AlAs₂B₃N₂ [Cm, monoclinic] by LDA => unit cell volume 170.2 Å³, number of atoms in the cell 16